With r2SCAN meta-GGA, we obtain for the O 1s core level of ZrOS (P213) (reference: IrO2, in space group 136) a VBM-referenced binding energy (BE) of 528.91 eV, a core-level ΔE_b of -1.09 eV, an initial-state contribution to the core-level shift of -2.15 eV and a core-level shift due to final-state effects of 1.06 eV.
With r2SCAN meta-GGA, we obtain for the V 2p core level of GdVO4 (I41/a) (reference: vanadium, in space group 229) a VBM-referenced binding energy (BE) of 514.40 eV, a core-level ΔE_b of 2.30 eV, an initial-state contribution to the core-level shift of 0.51 eV and a core-level shift due to final-state effects of 1.79 eV.
With HSE06 hybrid DFT, we obtain for the O 1s core level of fergusonite GdNbO4 a VBM-referenced binding energy (BE) of 526.36 eV.
With r2SCAN meta-GGA, we obtain for the Sr 3d core level of SrNb2V2O11 (Cm) (reference: strontium, in space group 225) a VBM-referenced binding energy (BE) of 131.34 eV, a core-level ΔE_b of -2.86 eV, an initial-state contribution to the core-level shift of -4.67 eV and a core-level shift due to final-state effects of 1.81 eV.
With HSE06 hybrid DFT, we obtain for the Ti 2p3/2 core level of monoclinic Ba2TiO4 a VBM-referenced binding energy (BE) of 453.72 eV.
Calculations on the Cu 2p core level of chalcopyrite CuAlSe2 (I-42d, no. 122) (reference: copper, in space group 225) with r2SCAN meta-GGA yield a VBM-referenced binding energy (BE) of 932.28 eV, a core-level ΔE_b of -0.42 eV, an initial-state contribution to the core-level shift of -1.70 eV and a core-level shift due to final-state effects of 1.28 eV.
With r²SCAN+U, we obtain for the V 2p3/2 core level of M2-phase VO2 a VBM-referenced binding energy (BE) of 515.72 eV.
Calculations on the Pd 3d5/2 core level of Hf2Pd2AlSb (I-42d) with HSE06 hybrid DFT yield a VBM-referenced binding energy (BE) of 335.25 eV.
With HSE06 hybrid DFT, we obtain for the O 1s core level of Lu2O3 (Ia-3) a VBM-referenced binding energy (BE) of 526.33 eV.
With HSE06 hybrid DFT, we obtain for the S 2p3/2 core level of Sb2AsS2 (C2/m) a VBM-referenced binding energy (BE) of 161.07 eV.
Calculations on the In 3d5/2 core level of In2WO4 (P-3m1, no. 164) with HSE06 hybrid DFT yield a VBM-referenced binding energy (BE) of 441.61 eV.
Calculations on the O 1s core level of Sr2TmNbO6 (Imm2, no. 44) (reference: IrO2, in space group 136) with r2SCAN meta-GGA yield a VBM-referenced binding energy (BE) of 527.77 eV, a core-level ΔE_b of -2.23 eV, an initial-state contribution to the core-level shift of -3.68 eV and a core-level shift due to final-state effects of 1.44 eV.
With r2SCAN meta-GGA, we obtain for the Cl 2p core level of cubic Cu3B7O13Cl boracite (reference: BiOCl, in space group 129) a VBM-referenced binding energy (BE) of 195.40 eV, a core-level ΔE_b of -0.10 eV, an initial-state contribution to the core-level shift of -0.48 eV and a core-level shift due to final-state effects of 0.38 eV.
With r2SCAN meta-GGA, we obtain for the Ti 2p core level of cubic CaTiO3 (Pm-3m, no. 221) (reference: titanium, in space group 194) a VBM-referenced binding energy (BE) of 455.36 eV, a core-level ΔE_b of 1.56 eV, an initial-state contribution to the core-level shift of -0.34 eV and a core-level shift due to final-state effects of 1.90 eV.
With r2SCAN meta-GGA, we obtain for the O 1s core level of InGa3O6 (P-1) (reference: IrO2, in space group 136) a VBM-referenced binding energy (BE) of 528.45 eV, a core-level ΔE_b of -1.55 eV, an initial-state contribution to the core-level shift of -3.31 eV and a core-level shift due to final-state effects of 1.76 eV.
Calculations on the P 2p3/2 core level of Ga4As3P (P-43m, no. 215) with HSE06 hybrid DFT yield a VBM-referenced binding energy (BE) of 128.26 eV.